{"formula": "TaPd", "sg": "P4/nmm", "xc": "r²SCAN", "volume at 300 K [Å³/atom]": 16.51, "density at 300 K [g/cm³]": 14.45, "static bulk modulus [GPa]": 220, "bulk modulus at 0 K [GPa]": 218, "bulk modulus at 300 K [GPa]": 213, "heat capacity at constant pressure at 300 K [J/(mol K)]": 49.4}
{"formula": "Co7Ni", "sg": "Immm", "xc": "PBEsol+DMFT", "electronic heat capacity coefficient γ [mJ/(mol K²)]": 131.04}
{"formula": "Mn3Co", "sg": "P4/mmm", "xc": "r²SCAN", "energy above hull [meV/atom]": 5, "cohesive energy [eV/atom]": 3.77, "states at Fermi level [per eV per atom]": 0.38, "unenhanced Sommerfeld coefficient [mJ/(mol K²)]": 3.56, "density [g/cm³]": 7.10}
{"formula": "Mg2GeS4", "sg": "Pnma", "xc": "r2SCAN+rVV10, harmonic, at constant volume", "harmonic heat capacity at 298 K by r2SCAN [J/(mol K)]": 154.0}
{"formula": "TiTaIr2Co4", "sg": "Pmm2", "xc": "PBEsol+DMFT", "electronic heat capacity coefficient γ [mJ/(mol K²)]": 25.480}
{"formula": "IrPd3", "sg": "Pm-3m", "xc": "PBEsol+DMFT", "electronic heat capacity coefficient γ [mJ/(mol K²)]": 11.800}
{"formula": "YSc3Zr2", "sg": "Cmcm", "xc": "r²SCAN", "energy above hull [meV/atom]": 76, "cohesive energy [eV/atom]": 4.53, "states at Fermi level [per eV per atom]": 1.34, "unenhanced Sommerfeld coefficient [mJ/(mol K²)]": 19.02, "density [g/cm³]": 4.39}
{"formula": "La2Sc2Pt2O", "sg": "I4/mmm", "xc": "r²SCAN", "energy above hull [meV/atom]": 0.0, "cohesive energy [eV/atom]": 6.04, "states at Fermi level [per eV per atom]": 0.64, "unenhanced Sommerfeld coefficient [mJ/(mol K²)]": 10.50, "density [g/cm³]": 8.82, "formation energy with spin-orbit coupling [eV/atom]": -1.735}
{"formula": "Ti2LiSn", "sg": "Cmmm", "xc": "PBEsol+DMFT", "electronic heat capacity coefficient γ [mJ/(mol K²)]": 14.508}
{"formula": "TiAlO3", "sg": "R-3", "case": "+0.5% (0001) biaxial strain", "xc": "PBEsol+DMFT", "electronic heat capacity coefficient γ [mJ/(mol K²)]": 24.595}
{"formula": "Ni5Si", "sg": "C2/m", "case": "using the Cu5Si cell parameters", "xc": "PBEsol+DMFT", "electronic heat capacity coefficient γ [mJ/(mol K²)]": 34.410}
{"formula": "Sc5Pd6Cu", "sg": "Immm", "xc": "r²SCAN", "energy above hull [meV/atom]": 45, "cohesive energy [eV/atom]": 4.85, "states at Fermi level [per eV per atom]": 0.60, "unenhanced Sommerfeld coefficient [mJ/(mol K²)]": 17.0, "density [g/cm³]": 7.53}